Within r2SCAN meta-GGA, GaTaP [P4/nmm] is found to have a conventional cell volume (6 atoms) of 95.06 Å³.

Within DFT (PBE), Fe9Rh3B4 [Pm] is found to have a conventional cell volume of 167.2 Å³ and a number of atoms in the cell of 16.

ZnCd₅Se₃Te₃ [P3m1] was studied in Stillinger-Weber (force field), where its conventional cell volume equals 357.9 Å³ and its number of formula units Z equals 1.

Si₂Ge₃ [R3̄m] was studied in GFN1-xTB (tight binding), where its conventional cell volume (hexagonal axes) equals 698.5 Å³ and its number of atoms in the cell equals 30.

Within r2SCAN meta-GGA, Mn2GeSe4 [I-42m] is found to have a conventional cell volume of 369.3 Å³ and a number of atoms in the cell of 14.

B1 GaN was studied in DFT (PBEsol), where its conventional cell volume equals 76.49 Å³, its number of atoms in the cell equals 8 and its volume per atom equals 9.561 Å³.

CsSbF6 [Fm-3m] was studied in DFT (PBE), where its conventional cell volume equals 972.5 Å³, its number of formula units Z equals 4 and its volume per atom equals 30.39 Å³.

Within HSE12+SOC, Al₄W₃Nb [Pm] is found to have a conventional cell volume of 124.4 Å³ and a number of atoms in the cell of 8.